Simulation summary

Within r²SCAN, BaSb2O6 (P-31m) is found to have a ΔHf of -2.08 eV/atom.
sulvanite-type Cu3TaS4 (P-43m) was studied in r²SCAN, where its ΔHf equals -0.72 eV/atom.
Within r²SCAN, orthorhombic CdAmTiSbO7 (#74) is found to have a ΔHf of -2.49 eV/atom.
Within r²SCAN, FeNi3Pt12 (P4/mmm) is found to have a ΔHf of -0.14 eV/atom.
Within r2SCAN+rVV10, cubic SrCd3O4 (#221) is found to have a ΔHf of -1.70 eV/atom.
Within PBEsol, tetragonal Co2WSi3 (#115) is found to have a ΔHf of -0.44 eV/atom.
Within r²SCAN, tetragonal Mn2CoIr9 (#123) is found to have a ΔHf of -0.15 eV/atom.
trigonal Ca2MgO3 (#164) was studied in HSE06, where its ΔHf equals -2.85 eV/atom.
Within r2SCAN+rVV10, orthorhombic Na5BiSe4 (#71) is found to have a ΔHf of -1.03 eV/atom.
La2Cr2B3 (P-42m) was studied in r²SCAN, where its ΔHf equals -0.19 eV/atom.
monoclinic Rb3VBr7 (#8) was studied in r2SCAN+U+rVV10, where its ΔHf equals -1.42 eV/atom.
Within r²SCAN, orthorhombic MoNiP2 (#62) is found to have a ΔHf of -0.54 eV/atom.
monoclinic As4O5 (#11) was studied in MS0 (remark: doubtful: it includes the strain energy of another functional's geometry), where its ΔHf equals -1.14 eV/atom.
tetragonal PtPd2In3 (#123) was studied in HSE06, where its ΔHf equals -0.67 eV/atom.
tetragonal Ba3Fe2Sc2GePO5 (#107) was studied in r²SCAN, where its ΔHf equals -2.41 eV/atom.
Within WC, CaLaPt2Ni6B2 (P6/mmm) is found to have a ΔHf of -0.54 eV/atom.
tetragonal Pb2TeS (#123) was studied in PET-OMAD-S (machine-learned potential), where its ΔHf equals -0.38 eV/atom.
Within r²SCAN, tetragonal Lu2CrO6 (#121) is found to have a ΔHf of -2.96 eV/atom.
trigonal Ta2MoS2Se4 (#156) was studied in r²SCAN (remark: doubtful: it includes the strain energy of another functional's geometry), where its ΔHf equals -0.89 eV/atom.
trigonal Ga5AlN2P4 (#156) was studied in r²SCAN, where its ΔHf equals -0.38 eV/atom.
Ti2MoN3 (Immm) was studied in PBEsol, where its ΔHf equals -1.44 eV/atom.
CsAgPaSe4 (P21/m) was studied in r2SCAN+rVV10, where its ΔHf equals -1.15 eV/atom.
Within r²SCAN, orthorhombic Cu2SiS3 (#43) is found to have a ΔHf of -0.55 eV/atom.
trigonal SrCd2Sb2 (#164) was studied in PBEsol, where its ΔHf equals -0.51 eV/atom.